Computed values

crystal & symmetry & functional & density of states at the Fermi level with spin-orbit coupling [per eV per atom] \\
\hline
Ba2Pd3Sn4Bi & P-4m2 & DFT-r2SCAN & 0.45 \\
La$_6$SbAs$_2$P$_3$ & No. 12 & r2SCAN+rVV10 & 0.05 \\